SrCaIr4Ge4 (Cmmm, #65) / BLYP / cell volume V 402.7 Å³ / number of formula units Z 2 / volume per atom 20.13 Å³
half-Heusler LaPtBi (F-43m) / r2SCAN+rVV10 / cell volume V 329.0 Å³ / number of formula units Z 4
Pt4C (Pm-3m, #221) / r2SCAN meta-GGA / cell volume V (Z = 1) 70.91 Å³
γ-MnSe / r2SCAN+rVV10 / cell volume V (Z = 2) 98.72 Å³ / volume per atom 24.68 Å³